First-principles data

orthorhombic Si6Ti2Zr (C222)
functional: MS1
N(E) within ~0.2 eV of EF: 0.404 states/eV per atom

Heusler TiRu2Al (Fm-3m)
functional: GGA-PBEsol
N(E) within ~0.2 eV of EF: 0.909 states/eV per atom
Fermi velocity averaged over the Fermi surface: 3.389 10⁵ m/s
VRH shear modulus G: 100.5 GPa
Young's modulus (Voigt–Reuss–Hill average): 263.1 GPa
second-order elastic constant C11: 359.6 GPa
second-order elastic constant C12: 163.0 GPa

body-centered cubic tantalum metal
functional: HSE12s
N(E) within ~0.2 eV of EF: 1.101 states/eV per atom
Fermi velocity averaged over the Fermi surface: 6.844 10⁵ m/s

monoclinic Ga3RhY2 (Cm)
functional: HSE
N(E) within ~0.2 eV of EF: 0.473 states/eV per atom

cubic Mg2NiPd (Fm-3m), keeping the Mg2NiCu lattice
functional: HSE
remark: doubtful: the cells may be in different spin or electronic states, so their differences needn't come from the stated change
N(E) within ~0.2 eV of EF: 0.230 states/eV per atom

tetragonal Cu4Sn (I4/m)
functional: r²SCAN
N(E) within ~0.2 eV of EF: 0.243 states/eV per atom

orthorhombic CuNb3 (Cmmm)
functional: GGA-PBEsol
N(E) within ~0.2 eV of EF: 0.797 states/eV per atom
Fermi velocity averaged over the Fermi surface: 4.216 10⁵ m/s
VRH shear modulus G: 50.32 GPa
Young's modulus (Voigt–Reuss–Hill average): 137.8 GPa
polycrystalline Poisson's ratio ν (Hill average): 0.370
longitudinal sound velocity vl (polycrystalline): 5.245 km s⁻¹

tetragonal Al2Fe3Ti (P4/mmm), ε_biax = -1.2% in the (001) plane
functional: AM05
N(E) within ~0.2 eV of EF: 0.983 states/eV per atom
spin polarisation near the Fermi level: -51.68 %
highest spin magnetic moment among all atomic sites: 0.925 μ_B

rhombohedral La2SbSe(11-20) surface (R-3m), 11.1 Å thick layer
functional: HSEsol
N(E) within ~0.2 eV of EF: 0.428 states/eV per atom

cubic F6HfNb (Fm-3m), +1% biaxial strain in (111), no Poisson relaxation
functional: DFT-LDA
N(E) within ~0.2 eV of EF: 1.308 states/eV per atom

RhO2 (R-3m)
functional: rev-vdW-DF2
N(E) within ~0.2 eV of EF: 0.955 states/eV per atom
Fermi velocity averaged over the Fermi surface: 2.024 10⁵ m/s

monoclinic Ba2PbZn2 (C2/c)
functional: SOGGA
N(E) within ~0.2 eV of EF: 0.672 states/eV per atom

rhombohedral Eu3SnTe5Zn (R3m), at p = 0.5 GPa
functional: r²SCAN
N(E) within ~0.2 eV of EF: 0.871 states/eV per atom
spin polarisation near the Fermi level: 96.05 %
highest spin magnetic moment among all atomic sites: 6.931 μ_B

Y5AuIn4 (P4/mmm)
functional: TPSS
N(E) within ~0.2 eV of EF: 0.717 states/eV per atom

rhombohedral MoTa7 (R-3m), uniaxial strain ε = +3.6% along [1-100]
functional: GGA-PBEsol
N(E) within ~0.2 eV of EF: 1.196 states/eV per atom
E_strained − E_unstrained: 12.47 meV/atom
uniaxial stress (tension positive): 6.388 GPa

hexagonal AsCdCu (P63mc), keeping the CuZnAs lattice
functional: DFT-LDA
N(E) within ~0.2 eV of EF: 0.073 states/eV per atom

cubic PSc4Se3 (Pm-3m), ε_biax = +2% in the (111) plane
functional: GGA-PBEsol
remark: doubtful
N(E) within ~0.2 eV of EF: 0.477 states/eV per atom

Al2Mg2Zn3, thin film exposing the (010) face, ~10 Å thick, indexed on the ordered crystal's axes, outermost Mg replaced by Ag
functional: r²SCAN
remark: doubtful
N(E) within ~0.2 eV of EF: 0.403 states/eV per atom

Np2NSb (R-3m)
functional: HSE
N(E) within ~0.2 eV of EF: 0.384 states/eV per atom
spin polarisation near the Fermi level: 8.07 %
highest spin magnetic moment among all atomic sites: 3.311 μ_B

tetragonal BaGa2Pt2 (I4/mmm), keeping the BaAu2Ga2 lattice
functional: vdW-DF-cx
N(E) within ~0.2 eV of EF: 0.558 states/eV per atom

orthorhombic CoMo2Pt (Pmm2)
functional: HSE
N(E) within ~0.2 eV of EF: 0.451 states/eV per atom
Fermi velocity averaged over the Fermi surface: 6.144 10⁵ m/s
VRH shear modulus G: 159.2 GPa
Young's modulus (Voigt–Reuss–Hill average): 405.6 GPa
polycrystalline Poisson's ratio ν (Hill average): 0.274
longitudinal sound velocity vl (polycrystalline): 6.171 km s⁻¹

tetragonal CCrFe2Sn (P4/mmm), +2% biaxial strain in (001), no Poisson relaxation
functional: MGGAC
N(E) within ~0.2 eV of EF: 0.709 states/eV per atom
spin polarisation near the Fermi level: -44.18 %
highest spin magnetic moment among all atomic sites: 2.225 μ_B

tetragonal BaPt4Si4(1 0 0) surface (I4/m), 12.7 Å thick layer
functional: r²SCAN
N(E) within ~0.2 eV of EF: 0.329 states/eV per atom

Co3Au7 (C2/m)
functional: GGA-PBEsol
N(E) within ~0.2 eV of EF: 1.181 states/eV per atom
spin polarisation near the Fermi level: -76.28 %
highest spin magnetic moment among all atomic sites: 1.839 μ_B

trigonal Co2P2Ta (P-3m1)
functional: HSE
N(E) within ~0.2 eV of EF: 0.367 states/eV per atom
VRH shear modulus G: 112.7 GPa
Young's modulus (Voigt–Reuss–Hill average): 292.3 GPa
second-order elastic constant C11: 372.1 GPa
second-order elastic constant C12: 159.3 GPa
second-order elastic constant C13: 180.6 GPa

tetragonal AlMnOs (P4/nmm)
functional: HSE
N(E) within ~0.2 eV of EF: 0.410 states/eV per atom

hexagonal AlAsC2Nb4 (P-6m2)
functional: HSE
N(E) within ~0.2 eV of EF: 0.311 states/eV per atom

cubic CuGaY2 (Fm-3m)
functional: GGA-PBEsol
N(E) within ~0.2 eV of EF: 0.816 states/eV per atom
Fermi velocity averaged over the Fermi surface: 2.320 10⁵ m/s
VRH shear modulus G: 36.59 GPa
Young's modulus (Voigt–Reuss–Hill average): 94.41 GPa
second-order elastic constant C11: 112.7 GPa
second-order elastic constant C12: 56.19 GPa

C49 zirconium disilicide, at p = 12 GPa
functional: MS-PBEl
N(E) within ~0.2 eV of EF: 0.183 states/eV per atom

trigonal Mo2NbSe4Te2 (P3m1)
functional: TM
N(E) within ~0.2 eV of EF: 0.376 states/eV per atom
spin polarisation near the Fermi level: -5.75 %
highest spin magnetic moment among all atomic sites: 0.306 μ_B

tetragonal PdSb3Ta2 (P-4m2)
functional: GGA-PBEsol
N(E) within ~0.2 eV of EF: 0.651 states/eV per atom
VRH shear modulus G: 62.36 GPa
Young's modulus (Voigt–Reuss–Hill average): 163.8 GPa
second-order elastic constant C11: 191.9 GPa
second-order elastic constant C12: 130.6 GPa
second-order elastic constant C13: 106.3 GPa